DFT results

Task: estimate the r²SCAN result for Zr3TiPd12 (P-3m1).
Answer: cell volume 251.1 Å³ and number of formula units Z 1